Calculated properties

Q: What does r2SCAN give for Al2HfNd in P-3m1, #164?
A: The cell volume V (80 atoms) is 1744 Å³ and the volume per atom is 21.80 Å³.